First-principles data

Crystal  Space group  Functional  Result
orthorhombic K₂PdF₅  Cmcm, orthorhombic  r²SCAN+rVV10  unit cell volume 553.6 Å³; number of formula units Z 4
orthorhombic PbSnSe₂  Amm2, orthorhombic  DFT (LDA)  conventional cell volume 209.5 Å³; number of atoms in the cell 8
monoclinic In₂GaP₃  Cc, monoclinic  SevenNet-0 (machine-learned potential)  cell volume V (Z = 4) 584.3 Å³
Np  Im-3m  BEEF-vdW  unit cell volume (2 atoms) 35.78 Å³; volume per atom 17.89 Å³
LiTaO2  P63/mmc  DFT-PBE  cell volume V 77.76 Å³; number of atoms in the cell 8
hexagonal SiC  P-6m2, hexagonal  DFT-PBEsol  unit-cell volume (2 atoms) 17.86 Å³; volume per atom 8.929 Å³
La5Te6  C2/m  r²SCAN+rVV10  volume of the conventional unit cell 796.8 Å³; number of atoms in the cell 22
rhombohedral Ta₂GaC  R-3m, rhombohedral  GAM  conventional cell volume (hexagonal axes, 12 atoms) 171.0 Å³
tetragonal HfTiCu₄In₂  P4/mmm, tetragonal  DFT-HSE06  unit cell volume 125.5 Å³; number of atoms in the cell 8
rhombohedral Mo₂O₃  R-3c, rhombohedral  DFT-HSE06  unit cell volume (hexagonal axes) 307.3 Å³; number of formula units Z 6
rhombohedral Ir₃RuTe₈  R-3, rhombohedral  DFT-PBEsol  unit cell volume (hexagonal axes) 797.4 Å³; number of atoms in the cell 36; volume per atom 22.15 Å³
rhombohedral BiCuP₂Se₆  R-3, rhombohedral  r²SCAN+rVV10  conventional cell volume (hexagonal axes, 60 atoms) 1512 Å³; volume per atom 25.20 Å³
tetragonal WNi₂Cu  P4/mmm, tetragonal  DFT-r2SCAN  volume of the unit cell 48.06 Å³; number of atoms in the cell 4
monoclinic Si₂H₅O(OH)  P2₁, monoclinic  r²SCAN+rVV10  cell volume V (Z = 2) 222.0 Å³; volume per atom 11.10 Å³
cubic TlHg₃  Pm-3m, cubic  DFT-r2SCAN  volume of the conventional unit cell 110.1 Å³; number of formula units Z 1
Tl2CdSnTe4  I-42m  r²SCAN+rVV10  unit cell volume (16 atoms) 522.6 Å³